Calculated properties

1. AuSiTe (space group C2/m): r2SCAN+rVV10 absorption of a small sphere in water (400 to 700 nm) 11 μm²/μm³, absorption of a small sphere in water (700 to 1350 nm) 2.7 μm²/μm³
2. BaMgAuAl2 (space group Imm2): r²SCAN absorption of a small sphere in water (400 to 700 nm) 19 μm²/μm³, absorption of a small sphere in water (700 to 1350 nm) 5.4 μm²/μm³
3. LaCuAuSn2 (space group P4/nmm): r²SCAN absorption of a small sphere in water (400 to 700 nm) 16 μm²/μm³, absorption of a small sphere in water (700 to 1350 nm) 6.0 μm²/μm³
4. Y3Ag4Zn4 (space group Immm): r²SCAN absorption of a small sphere in water (400 to 700 nm) 38 μm²/μm³, absorption of a small sphere in water (700 to 1350 nm) 4.0 μm²/μm³
5. Pd5AuAs (space group P4/mmm): r²SCAN absorption of a small sphere in water (400 to 700 nm) 17 μm²/μm³, absorption of a small sphere in water (700 to 1350 nm) 5.0 μm²/μm³
6. antimony (space group Cmce): r2SCAN+rVV10 absorption of a small sphere in water (400 to 700 nm) 7.2 μm²/μm³, absorption of a small sphere in water (700 to 1350 nm) 1.7 μm²/μm³
7. LaMg3Ga2 (space group C2/m): r²SCAN absorption of a small sphere in water (400 to 700 nm) 13 μm²/μm³, absorption of a small sphere in water (700 to 1350 nm) 4.3 μm²/μm³
8. Ti5Rh3 (space group P4/mmm): r²SCAN absorption of a small sphere in water (400 to 700 nm) 12 μm²/μm³, absorption of a small sphere in water (700 to 1350 nm) 4.2 μm²/μm³
9. BaAu2Ga5 (space group Immm): r²SCAN absorption of a small sphere in water (400 to 700 nm) 12 μm²/μm³, absorption of a small sphere in water (700 to 1350 nm) 3.8 μm²/μm³
10. Ag4Au4Bi (space group I4/mmm): r²SCAN absorption of a small sphere in water (400 to 700 nm) 20 μm²/μm³, absorption of a small sphere in water (700 to 1350 nm) 3.6 μm²/μm³
11. LaAuGa (space group Imm2): r²SCAN absorption of a small sphere in water (400 to 700 nm) 17 μm²/μm³, absorption of a small sphere in water (700 to 1350 nm) 5.1 μm²/μm³
12. FeAuAl2 (space group P4/mmm): r²SCAN absorption of a small sphere in water (400 to 700 nm) 16 μm²/μm³, absorption of a small sphere in water (700 to 1350 nm) 5.0 μm²/μm³
13. BaIrSb2 (space group Cmcm): r2SCAN+rVV10 absorption of a small sphere in water (400 to 700 nm) 18 μm²/μm³, absorption of a small sphere in water (700 to 1350 nm) 9.4 μm²/μm³
14. Ca6PdPt5 (space group Cmmm): r²SCAN absorption of a small sphere in water (400 to 700 nm) 30 μm²/μm³, absorption of a small sphere in water (700 to 1350 nm) 3.2 μm²/μm³
15. Mg2IrSi2 (space group P4/mbm): r²SCAN absorption of a small sphere in water (400 to 700 nm) 12 μm²/μm³, absorption of a small sphere in water (700 to 1350 nm) 6.3 μm²/μm³
16. Ba2MgAgAu (space group P4/nmm): r²SCAN absorption of a small sphere in water (400 to 700 nm) 63 μm²/μm³, absorption of a small sphere in water (700 to 1350 nm) 5.3 μm²/μm³
17. Sc5Ag (space group P4/mmm): r²SCAN absorption of a small sphere in water (400 to 700 nm) 23 μm²/μm³, absorption of a small sphere in water (700 to 1350 nm) 6.8 μm²/μm³
18. La2Co2SnGeC (space group Cm): r²SCAN absorption of a small sphere in water (400 to 700 nm) 16 μm²/μm³, absorption of a small sphere in water (700 to 1350 nm) 5.8 μm²/μm³
19. Sc4CuAuC2 (space group P-6m2): r²SCAN absorption of a small sphere in water (400 to 700 nm) 12 μm²/μm³, absorption of a small sphere in water (700 to 1350 nm) 7.0 μm²/μm³
20. LaCoSn3 (space group I4mm): r²SCAN absorption of a small sphere in water (400 to 700 nm) 13 μm²/μm³, absorption of a small sphere in water (700 to 1350 nm) 4.0 μm²/μm³
21. Ca3Au8In (space group R3m): r²SCAN absorption of a small sphere in water (400 to 700 nm) 25 μm²/μm³, absorption of a small sphere in water (700 to 1350 nm) 3.9 μm²/μm³
22. CaLaIrCu (space group Amm2): r²SCAN absorption of a small sphere in water (400 to 700 nm) 15 μm²/μm³, absorption of a small sphere in water (700 to 1350 nm) 5.6 μm²/μm³
23. NaAg2Cd4 (space group I4/mmm): r²SCAN absorption of a small sphere in water (400 to 700 nm) 15 μm²/μm³, absorption of a small sphere in water (700 to 1350 nm) 2.4 μm²/μm³
24. Mn3Co3Ga2 (space group Pmmm): r²SCAN absorption of a small sphere in water (400 to 700 nm) 15 μm²/μm³, absorption of a small sphere in water (700 to 1350 nm) 4.8 μm²/μm³